Ti<sub>5</sub>Re<sub>4</sub>Ga (space group P4/mmm, #123)
functional: r2SCAN meta-GGA
calculated E<sub>gap</sub>: 0.00 eV

AgMnI4 (space group I-4)
functional: r2SCAN+U+rVV10
product of resistivity and electron mean free path along the least favourable axis: 45.7 ×10⁻¹⁶ Ω m²
spin polarization of the current: 100 %

YMg<sub>11</sub>Ni (space group C2/m, #12)
functional: r2SCAN meta-GGA
C<sub>abs</sub>/V of a small sphere in water (400–700 nm): 12 μm²/μm³
C<sub>abs</sub>/V of a small sphere in water (700–1350 nm): 3.7 μm²/μm³

caesium borohydride (CsBH<sub>4</sub>) (space group F-43m, #216), (001) face, slab thickness = 7.2 Å
functional: r2SCAN+D3(BJ)
surface electron affinity χ: 0.54 eV